## Ba2SrZr3O9 (space group P-3m1)
rigid-ion Morse (force field) results
unit cell volume (15 atoms): 219.7 Å³
volume per atom: 14.64 Å³

## monoclinic SrZrC4 (space group No. 12)
PBEsol results
unit cell volume (12 atoms): 164.5 Å³

## cubic Ta3Ru (space group No. 225)
r2SCAN+rVV10 results
unit cell volume: 265.3 Å³
number of atoms in the cell: 16

## tetragonal NaZnAs (space group No. 129)
r²SCAN results
unit cell volume: 120.5 Å³
number of formula units Z: 2
volume per atom: 20.09 Å³

## Pr2Fe7Hg4In12 (space group Cmmm)
PBE results
unit cell volume (50 atoms): 1097 Å³

## rhombohedral Pt3AlO8 (space group No. 166)
r2SCAN+rVV10 results
unit cell volume (hexagonal axes, Z = 3): 410.4 Å³

## tetragonal Nb7Cr (space group No. 139)
GFN1-xTB (tight binding) results
unit cell volume: 282.8 Å³
number of formula units Z: 2

## RuWO5 (space group Amm2)
PET-OMat-S (machine-learned potential) results
unit cell volume (14 atoms): 187.3 Å³
volume per atom: 13.38 Å³

## Pb4SnTe5 (space group I4/mmm)
r²SCAN results
unit cell volume: 688.0 Å³
number of formula units Z: 2

## hexagonal SiC (space group No. 187)
PBEsol results
unit cell volume: 43.67 Å³
number of formula units Z: 2

## monoclinic AcNbO4 (space group No. 13)
r²SCAN results
unit cell volume: 177.1 Å³
number of atoms in the cell: 12

## MgV2O6 (space group C2/m)
PBEsol results
remark: doubtful: this method may have relaxed the cell to another structure than the given one
unit cell volume: 236.8 Å³
number of atoms in the cell: 18